First-principles data

Zn2ZrTi2SnO10 in Cm, monoclinic | rigid-ion Morse (force field) | unit-cell volume (32 atoms): 398.1 Å³
ThMo2N5 in Pmmn, orthorhombic | r2SCAN | unit-cell volume (Z = 2): 223.5 Å³
C7H4IN in P2_1/c, monoclinic | r²SCAN+rVV10 | unit-cell volume (Z = 4): 683.3 Å³
bcc molybdenum | revPBE | unit-cell volume (2 atoms): 31.84 Å³
Ta3Pb in P4/mmm, tetragonal | r2SCAN | unit-cell volume: 76.92 Å³ | number of formula units Z: 1
Au3Ag2In in P-6m2 | LDA | unit-cell volume (Z = 1): 103.4 Å³ | volume per atom: 17.23 Å³
IrPt3Ge2Si2 in Pm, monoclinic | rev-vdW-DF2 | unit-cell volume (8 atoms): 127.3 Å³
silver antimony telluride in Cmmm, orthorhombic | PBEsol | unit-cell volume (8 atoms): 213.6 Å³
Ta3Nb2Au in P4/mmm, tetragonal | r²SCAN+SOC | unit-cell volume: 107.0 Å³ | number of atoms in the cell: 6
HfZr4N5 in I4/mmm, tetragonal | r2SCAN | unit-cell volume (20 atoms): 239.0 Å³ | volume per atom: 11.95 Å³
zirconium digermanide in Cmcm, orthorhombic | r2SCAN | unit-cell volume (12 atoms): 219.1 Å³ | volume per atom: 18.26 Å³
ZrPt2SSe5 in P3m1 | HSE06+D3(BJ) | unit-cell volume: 182.1 Å³ | number of formula units Z: 1
rock-salt SrTe in Fm-3m | r2SCAN | unit-cell volume (Z = 4): 301.6 Å³
MoPd8 in I4/mmm, tetragonal | PET-OMAD-S (machine-learned potential) | unit-cell volume: 261.3 Å³ | number of atoms in the cell: 18
Na5Sn2 in R-3m, rhombohedral | r2SCAN | unit-cell volume (hexagonal axes, 21 atoms): 564.3 Å³
SrZnInSi2 in Imm2, orthorhombic | rSCAN | unit-cell volume (10 atoms): 215.2 Å³